Computed values

formula, symmetry, method, result
Y₂Pt₅Cu₂Zn, P4/mbm, r²SCAN, interband ε2 (3 eV) 12; interband ε2 (5 eV) 6.9
Ag4InGa4, P42/nmc, r²SCAN, interband ε2 (0.5 eV) 108; interband ε2 (0.75 eV) 77; interband ε2 (1 eV) 47; interband ε2 (1.25 eV) 37; interband ε2 (1.5 eV) 35; interband ε2 (2 eV) 24
ZnAl, P4/nmm, r²SCAN, interband ε2 (3 eV) 10; interband ε2 (5 eV) 1.5
HT-TiPtGe, Pnma, r²SCAN, interband ε2 (0.5 eV) 39; interband ε2 (0.75 eV) 34; interband ε2 (1 eV) 39; interband ε2 (1.25 eV) 39; interband ε2 (1.5 eV) 33; interband ε2 (2 eV) 22
HfPd8Sn2, C2/m, r²SCAN, interband ε2 (0.5 eV) 95; interband ε2 (0.75 eV) 60; interband ε2 (1 eV) 38; interband ε2 (1.25 eV) 23; interband ε2 (1.5 eV) 20; interband ε2 (2 eV) 20
BaIr₂, P6/mmm, r²SCAN, interband ε2 (0.5 eV) 20; interband ε2 (0.75 eV) 13; interband ε2 (1 eV) 10; interband ε2 (1.25 eV) 11; interband ε2 (1.5 eV) 12; interband ε2 (2 eV) 16
MgZn₂Al, Cmcm, r²SCAN, interband ε2 (3 eV) 13; interband ε2 (5 eV) 2.0
Ag₃GeTe₄, I4̄2m, r²SCAN+rVV10, interband ε2 (3 eV) 5.9; interband ε2 (5 eV) 8.7